* Ag2ScF6 (Pnnm): r2SCAN number of electrons in occupied 4d states per Ag atom 9.6, silver 4d band centre (filled states only, Fermi level at zero) -1.82 eV, number of electrons in occupied 3d states per Sc atom 1.0, scandium 3d band centre (filled states only, Fermi level at zero) -4.50 eV, number of electrons in occupied 2p states per F atom 5.6, fluorine 2p band centre (filled states only, Fermi level at zero) -3.88 eV
* Ta3Co20B6 (Fm-3m): r2SCAN ρ_calc 10.21 g/cm³, energy relative to competing phases 33 meV atom⁻¹, cohesive energy (E_coh) 5.59 eV per atom, DOS at the Fermi level 0.65 per eV per atom
* GeTeSe (P1): r2SCAN+rVV10 C45 -1.1 GPa, C46 -0.4 GPa, C56 3.5 GPa
* CuPd₃O₄ (Pmna): HSE06 computed smallest direct band-gap energy Eg,dir 1.83 eV, ρ_calc 7.74 g/cm³, energy relative to competing phases -1 meV atom⁻¹
* AlSnSbO₆ (P3̄1c), O-site F (F(O)), in the growth limit that most favours this defect: r2SCAN with HSE06 band edges formation energy for EF in the middle of the band gap -0.22 eV
* LiGe₃As₃ (R3m): r2SCAN+rVV10 ρ_calc 5.31 g/cm³, energy relative to competing phases 93 meV atom⁻¹, cohesive energy (E_coh) 3.39 eV per atom, DOS at the Fermi level 0.27 per eV per atom
* HfNbCN (R3m): r2SCAN mean Hf Bader volume 10.7 Å^3, mean Nb Bader volume 11.3 Å^3, mean C Bader volume 12.2 Å^3, mean N Bader volume 11.8 Å^3
* FePt₂Cu (Pmmm): r2SCAN unscreened Drude plasma energy 6.52 eV, minimum unscreened ħω_p over polarizations 5.83 eV, −Re(ε)/Im(ε) at a wavelength of 633 nm 0.11, solar absorptance of an opaque sample 35 %, daylight transmission at 10 nm thickness 15 %, spectral extent of optical hyperbolicity 0.00 eV
* CaBi₂Sb (P4/mmm): r2SCAN+rVV10 volume-specific absorption cross-section σ_abs/V of a small sphere in H₂O (400–700 nm) 13 μm²/μm³, volume-specific absorption cross-section σ_abs/V of a small sphere in H₂O (700–1350 nm) 2.5 μm²/μm³
* MoPO₄ (Cmcm): r2SCAN+U C44 77.0 GPa, C55 104 GPa, C66 43.0 GPa
* FrKN₄ (I4₁/amd): r2SCAN plasma frequency 1.93 eV, RMS Fermi velocity 2.65 ×10⁵ m/s, electrical resistivity times electron MFP 40.8 ×10⁻¹⁶ Ω m², smallest principal plasma frequency 1.10 eV, largest principal plasma frequency 2.23 eV, electrical resistivity times electron mean free path (ρ·λ) for transport along the best axis 31.5 ×10⁻¹⁶ Ω m²
* Ba₂YPuO₆ (C2/m): r2SCAN shifted to the HSE06 gap direct absorption onset at α = 1 μm⁻¹ 3.98 eV, computed onset energy in excess of the band gap Eg 0.87 eV, direct absorption onset at α = 10 μm⁻¹ 5.03 eV, absorption coefficient at 589 nm from direct transitions 0.00 per μm, ideal solar conversion efficiency of a 0.5 micron thick PV cell without phonon-assisted absorption 0.4 %